Simulation summary

PET-OMAD-S (machine-learned potential) run on Hf3Ti3C4 (P3m1) finished: cell volume V = 136.4 Å³, number of formula units Z = 1
rev-vdW-DF2 run on PbHgSe2 (Cm, monoclinic) finished: cell volume V = 231.3 Å³, number of formula units Z = 2
PET-OMAD-S (machine-learned potential) run on Cd5SeTe4 (R3m, rhombohedral) finished: cell volume V (hexagonal axes) = 989.5 Å³, number of formula units Z = 3, volume per atom = 32.98 Å³
r2SCAN+D4 run on Ra5Hg3Sb (I4/mmm) finished: cell volume V (Z = 4) = 1521 Å³